Formula & Symmetry & Case & Functional & Remark & Result \\
\hline
TlMgAlCl$_{6}$ & P312 & - & r2SCAN+rVV10 & - & cell volume per atom 27 A^3/atom \\
KH4Cl5 & I41/a & - & r2SCAN & - & E$_{hull}$ 6 meV per atom; atomisation energy per atom 2.59 eV per atom; calculated density 1.49 g/cm3 \\
LiTiVO$_{5}$ & C2/c & - & r2SCAN & - & formation energy from the elements -2.8 eV per atom \\
Sr3Ag11 & Immm & - & r2SCAN & - & resistivity × MFP, worst axis 19.9 ×10⁻¹⁶ Ω m² \\
hafnon (hafnium orthosilicate) & - & (F$_\text{O}$–Ti$_\text{Hf}$) defect complex & HSE06 & shallow levels aren't counted & highest charge state in which the defect is stable 1 e \\
YMg$_{4}$Au$_{2}$ & P4$_{2}$/mnm & - & r2SCAN & - & density of states at the Fermi level 0.60 per eV per atom \\
Zr3Ni4Ge4 & Immm & - & r2SCAN & - & resistivity at room temperature with current parallel to a 28 uOhm cm; ρ$_{b}$(300 K) 38 uOhm cm; ρ$_{c}$(300 K) 210 uOhm cm \\
Ta$_{5}$B$_{6}$ & Cmmm & - & r2SCAN & - & CIELAB lightness L* 78; CIELAB a* (+ red, − green) 1; b* coordinate in CIELAB colour space 6; C* (CIELAB color) 6 \\
TiNb$_{3}$O$_{6}$ (10-11)/GaP (110) heterostructure & - & - & r2SCAN+rVV10 with HSE06 band edges & - & ΔE$_{v}$ (TiNb$_{3}$O$_{6}$ relative to GaP) -0.136 eV; ΔE$_{c}$ (TiNb$_{3}$O$_{6}$ relative to GaP) -1.00 eV \\
Zr$_{3}$Au$_{2}$Zn$_{7}$ & R-3m & - & r2SCAN & - & avg. Bader vol. (Zr) 16.7 Å^3; avg. Bader vol. (Au) 21.2 Å^3; avg. Bader vol. (Zn) 15.3 Å^3 \\
SrMg$_{30}$NiO$_{32}$ & P4/mmm & - & r2SCAN+U & - & net magnetization 0.0 Bohr magnetons per atom \\
BaMgAg2Au & Imm2 & - & r2SCAN & - & real part ε$_{1}$ of the complex permittivity for 633 nm light -10; ε″(633 nm) 9.8 \\
V5Mo4 & I4/mmm & - & r2SCAN & - & first-neighbor distance r(V–V) 2.62 Å; first-neighbor distance r(Mo–Mo) 2.64 Å; NN V–Mo separation 2.64 Å \\
anti-K2NiF4-type Ca$_{4}$Bi$_{2}$O & - & +2.4% shear strain between [001] and [100] & HSE06 & - & calculated minimum direct energy gap 1.810 eV; directionally averaged hole effective mass (harmonic mean) 0.217 m_e; E$_{strain}$ 1.308 meV per atom; shear stress 0.653 GPa \\
K$_{2}$AuBi & Cmcm & conduction-band electrons & HSE06+SOC & - & maximum PF/τ at room temperature with a Seebeck coefficient of at least 100 μV/K in magnitude 3.8 ×10¹⁰ W/(m K² s); maximum PF/τ at 600 K with a Seebeck coefficient of at least 100 μV/K in magnitude 23 ×10¹⁰ W/(m K² s) \\
titanium(II) sulfide & P-6m2 & isolated Sb impurity & r2SCAN & it replaces S & dissolution energy at saturation 1.63 eV; volume difference relative to the pure host 13.5 Å³ per solute atom \\
CsUO$_{3}$Br & P2$_{1}$/m & - & r2SCAN+rVV10 & - & elastic stiffness C11 52.5 GPa; elastic stiffness C12 23.6 GPa; elastic stiffness C13 13.2 GPa; elastic stiffness C22 98.4 GPa; elastic stiffness C23 12.1 GPa; elastic stiffness C33 34.7 GPa \\
LaCrRuO6 & P-1 & - & r2SCAN+U & - & ∂E$_{g}$/∂p -3.2 meV/GPa; calculated band gap volume deformation potential 0.47 eV; calculated V(∂E$_{g}$^dir/∂V) 0.27 eV; logarithmic derivative of the magnetic moment with respect to volume 0.36; bulk modulus under hydrostatic loading 146 GPa \\
Nb$_{3}$V$_{2}$Si$_{3}$ & P6$_{3}$/mcm & - & r2SCAN & - & formation energy from the elements -0.7 eV per atom \\
As2Se3 & P-3m1 & - & HSE06+SOC & - & number density of carriers of each sign without doping at 600 K 1.7e+16 cm⁻³; number density of carriers of each sign without doping at 900 K 6.3e+17 cm⁻³ \\
PdS2Cl6 & P-1 & at 3 GPa & HSE06+D3 & - & maximum distance from Cl to its first-shell neighbors 2.291 Å; volume strain ε$_{V}$ -15.92 % \\
GaCrS$_{3}$ & C2/c & - & r2SCAN & - & elastic stiffness C46 7.6 GPa \\
BaCaSn$_{2}$(021) & Cmcm & - & r2SCAN & - & workfunction 2.5 eV \\
LuAu4 & I4/m & - & r2SCAN & - & cell volume per atom 19 A^3/atom \\